Within TM, Bi₃Cd₄Cs (P4/mmm) is found to have a unit cell volume of 259.1 Å³, a number of formula units Z of 1 and a volume per atom of 32.39 Å³. Within rev-vdW-DF2, Br₄H₄OS₃Zr₄ (R3m) is found to have a unit cell volume (hexagonal axes, Z = 3) of 842.3 Å³. Within r²SCAN+rVV10, Ir₄Ru (R3̄m) is found to have a unit cell volume (hexagonal axes) of 209.2 Å³ and a number of formula units Z of 3. GeO₈Si₂Zr (Cmm2) was studied in PBEsol, where its unit cell volume equals 226.4 Å³ and its number of formula units Z equals 2. Within r²SCAN+U, CuF₆HgNa₂ (P2₁/c) is found to have a unit cell volume of 267.0 Å³ and a number of atoms in the cell of 20. GeSSnTe (R3m) was studied in PET-OMAD-S (machine-learned potential), where its unit cell volume (hexagonal axes) equals 301.7 Å³, its number of formula units Z equals 3 and its volume per atom equals 25.15 Å³. Within r²SCAN+D3(BJ)-ATM, Cd₂InKSe₂Te₂ (Fmm2) is found to have a unit cell volume (Z = 4) of 1060 Å³. Within GFN1-xTB (tight binding), SiGe (P-4m2) is found to have a unit cell volume of 184.9 Å³ and a number of formula units Z of 4. Within r²SCAN, BaRh₂Si₂ (P2₁/c) is found to have a unit cell volume (Z = 4) of 408.8 Å³. Within r²SCAN, Sc3IrC4 (Immm) is found to have a unit cell volume (16 atoms) of 186.1 Å³ and a volume per atom of 11.63 Å³. Within PET-OMat-S (machine-learned potential), Ta3CN2 (Ima2) is found to have a unit cell volume of 282.1 Å³ and a number of formula units Z of 4. CHf₄N₂ (C2/c) was studied in r²SCAN, where its unit cell volume equals 379.4 Å³ and its number of atoms in the cell equals 28.